First-principles data

| compound | symmetry | theory | remark | result |
|---|---|---|---|---|
| monoclinic In2Sb2C4N2H16Se7 | C2/c, monoclinic | r²SCAN+rVV10 | - | formation energy -0.3 eV per atom |
| tetragonal ordered NaIn0.5Al0.5Te2 | I-4, tetragonal | r²SCAN + SOC | - | spin-orbit-induced spin splitting in the valence band 12 meV; valence-band spin-splitting strength α_v 0.24 eV Å; conduction-band spin splitting Δ_c 0.00 meV; linear spin-splitting coefficient of the conduction band 0.10 eV Å |
| YIrInGa4 | P4/mmm | r2SCAN | - | V/N 19 A^3/atom |
| HfRu(110) [Pm-3m]/Ba2ZnAs2(010) [Ibam] interface | - | r²SCAN+rVV10 | this method failed a lab check: work of separation | interfacial work of separation 1.41 J m-2 |